Computed values

According to r2SCAN, K5TlF8 (I-4) has an in-plane electron effective mass m*_ab of 1.1 m_e and a c-axis electron effective mass of 1.2 m_e.
At the r2SCAN+rVV10 level, C18H13BrO2S (P21) shows a m_e*[100] of 13 m_e.